| compound | symmetry | functional | film's extinction coefficient k at 193 nm | film's refractive index n at 193 nm | thickness for an optical density of 3 at 193 nm [nm] |
|---|---|---|---|---|---|
| YAgSb | F-43m, #216 | r²SCAN+rVV10, with independent particles | 1.84 | 1.08 | 61 |